ZrMoS4 in Cm by HISS (remark: doubtful) => computed bandgap energy 0.41 eV
MgOBr in C2/m by MACE-MPA-0+D3(BJ) (machine-learned potential) => min. optical phonon freq. at Γ (imag. as negative) 48.52 cm^-1
CaMgAuIn in Cmc2_1 by r2SCAN => absolute value of eQV_zz/h at the magnesium nucleus 4.32 MHz, highest nuclear quadrupole resonance frequency of magnesium 1.24 MHz, zz component of the In electric-field-gradient tensor in its principal axis system -4.39 ×10²¹ V/m², electric field gradient asymmetry η at the indium nucleus 0.01, absolute value of eQV_zz/h at the indium nucleus 82.0 MHz, highest nuclear quadrupole resonance frequency of indium 13.7 MHz
FrHfCl14 in P1 by r2SCAN+rVV10 => formation energy from the elements -1.05 eV atom⁻¹
NbMo4 in C2/m, (100) surface, ending in Mo over Mo, Mo and Mo and, on the other side, ending in Nb over Mo by r2SCAN => average surface formation energy 3.08 J m⁻², average of the principal surface stresses (mean of both faces, tension positive) 3.1 N/m
HfZrCS in P63mc by r2SCAN => nearest-neighbour bond length d(Hf–C) 2.28 Å, nearest-neighbour bond length d(Zr–C) 2.33 Å, nearest-neighbour bond length d(Hf–S) 2.66 Å
YZrFe4Si4 in P4/mmm by r2SCAN => plasma energy ħω_p 3.53 eV, root-mean-square Fermi velocity 4.51 ×10⁵ m/s, figure of merit ρ_0λ 19.7 ×10⁻¹⁶ Ω m², minimum plasma frequency 3.50 eV, Drude plasma energy (maximum over directions) 3.58 eV, ρλ product along the best axis 19.5 ×10⁻¹⁶ Ω m²
Ca3ZnIn in Cmcm by r2SCAN => average Bader charge of Ca 1.22 e, average Bader charge of Zn -1.59 e, average Bader charge of In -2.07 e
CsPb2O4 in R3m by r2SCAN => computed bandgap energy 1.91 eV
TiPtZn in P6_3/mmc by r2SCAN => C11 302 GPa, C12 167 GPa, C13 89.2 GPa, C33 263 GPa, C44 35.3 GPa
Hg2GePo4 in I-4 by r2SCAN+rVV10 => mean atomic volume 35.2 Å³ per atom
CsRb2Ge2Br7 in C2/m by r2SCAN+rVV10 => splitting of the top two valence bands 0.45 eV
Co3NiPt5(151) surface in Cmcm by r2SCAN => surface formation energy 2.01 J m⁻²
Ca2ZnNi2 in Immm by LDA => min. optical phonon freq. at Γ (imag. as negative) 124.6 cm^-1
Sc2O3 (scandium oxide) in C2/m by HSE06 => lattice constant a 11.81 Å, cell length b 3.151 Å, unit cell dimension c 6.754 Å, mass density 3.817 g cm⁻³, average nearest-neighbor distance ⟨d_NN⟩ 2.028 Å, conventional unit cell angle β 107.2 deg [expt.: Sc2O3 (cubic, Ia-3): density 3.864 g/cm³ (298 K)]
Rb2CO3 (rubidium carbonate) in P2_1/c by HSE06 => computed bandgap energy 5.31 eV